Simulation summary

## TiMo₂Pt (space group No. 131)
EAM (force field) results
unit cell volume: 130.9 Å³
number of formula units Z: 2
volume per atom: 16.37 Å³

## Ca₂TeF₂ (space group No. 164)
r2SCAN+SOC results
unit cell volume: 104.3 Å³
number of atoms in the cell: 5
volume per atom: 20.86 Å³

## NaBiSTe (space group R3m)
r²SCAN results
unit cell volume (hexagonal axes): 338.1 Å³
number of formula units Z: 3

## Ta₄Ti₂C₃ (space group No. 157)
HSE results
unit cell volume (Z = 1): 121.1 Å³

## SbNbSe4 (space group P-6m2)
rVV10 results
unit cell volume: 150.8 Å³
number of formula units Z: 1

## Sb₆S₂Se₃Te₄ (space group No. 8)
PBE+D3 results
unit cell volume (Z = 2): 879.1 Å³
volume per atom: 29.30 Å³

## LaNi2P2 (space group I4/mmm)
AM05 results
unit cell volume (Z = 2): 148.1 Å³

## V₂W₂CN₃ (space group No. 25)
GGA-PBEsol results
unit cell volume (8 atoms): 74.88 Å³

## Sc₂V₅O₈ (space group No. 3)
r2SCAN+U results
unit cell volume: 161.5 Å³
number of formula units Z: 1
volume per atom: 10.77 Å³

## Ti₃W₃Al₂C₄ (space group No. 156)
optB86b-vdW results
unit cell volume (12 atoms): 146.3 Å³

## Co₇Ni₂ (space group No. 162)
HSE results
unit cell volume (Z = 1): 104.6 Å³

## In2GaP2As (space group Imm2)
PBE+D3(BJ) results
unit cell volume: 297.9 Å³
number of formula units Z: 2